formula & space group & method & absorption of a small sphere in water (400 to 700 nm) [μm²/μm³] & absorption of a small sphere in water (700 to 1350 nm) [μm²/μm³] \\
\hline
Cu$_{2}$ScSb$_{2}$O$_{4}$Se$_{2}$ & No. 139 & r2SCAN+rVV10 & 7.9 & 9.4 \\
B2 TiNi & - & r2SCAN & 10 & 10 \\
Ca4Pt & Cmce & r2SCAN+rVV10 & 63 & 6.0 \\
SmRh$_{6}$Ge$_{4}$ & No. 187 & r2SCAN & 14 & 4.4 \\
TiVMoMn & No. 216 & r2SCAN & 9.6 & 4.7 \\
Mg3AuGa3 & C2/m & r2SCAN & 11 & 3.7 \\
CaYGa & No. 63 & r2SCAN & 29 & 9.4 \\
Y$_{3}$Au$_{2}$Sn$_{4}$ & No. 12 & r2SCAN & 14 & 6.9 \\
ScCo$_{3}$Si$_{7}$ & No. 167 & r2SCAN & 7.8 & 2.7 \\
Hf$_{6}$InSn & No. 123 & r2SCAN & 16 & 3.9 \\
Ba$_{4}$SrBi$_{3}$O$_{12}$ & No. 229 & r2SCAN & 3.4 & 1.2 \\
MgGa$_{3}$ & No. 221 & r2SCAN & 4.1 & 0.79 \\
NbPd$_{4}$Ge & No. 15 & r2SCAN & 11 & 4.2 \\
Rh$_{5}$In$_{4}$Sn & No. 123 & r2SCAN & 19 & 7.6 \\
Au$_{5}$InGa & No. 123 & r2SCAN & 22 & 2.4 \\
MgNb3Ir4 & P4/mmm & r2SCAN & 9.7 & 6.2 \\
SrPt4Si4 & I422 & r2SCAN & 8.1 & 5.5 \\
Mg$_{6}$Rh$_{5}$Ga & No. 71 & r2SCAN & 23 & 4.3 \\
NbAs & No. 187 & r2SCAN & 10 & 3.1 \\
Zr5In4Ga & P4/mmm & r2SCAN & 14 & 6.4 \\
ScZrAl$_{2}$ & No. 65 & r2SCAN & 17 & 5.8 \\
Ni$_{2}$FeGa & No. 123 & r2SCAN & 14 & 5.5 \\
Y$_{3}$MgIn$_{3}$Te$_{8}$ & No. 166 & r2SCAN+rVV10 & 5.9 & 4.0 \\
Sc3Pd2Al4 & C2/m & r2SCAN & 21 & 5.3 \\
Nb$_{2}$Rh$_{5}$Pt$_{5}$ & No. 12 & r2SCAN & 7.8 & 2.8 \\
IrPd$_{2}$Sn$_{4}$ & No. 166 & r2SCAN & 14 & 5.9 \\
ScRh$_{4}$In$_{3}$ & No. 139 & r2SCAN & 15 & 6.0 \\
Sc$_{4}$SbN$_{2}$S & No. 187 & r2SCAN & 26 & 4.9 \\
BaAg$_{3}$Te$_{3}$ & No. 176 & r2SCAN+rVV10 & 3.2 & 12 \\
LuCuSb$_{2}$ & No. 129 & r2SCAN & 12 & 6.1 \\
Zr$_{2}$Ni$_{6}$Si & No. 12 & r2SCAN & 15 & 4.4 \\
NiZnGa$_{4}$ & No. 124 & r2SCAN & 8.6 & 2.6 \\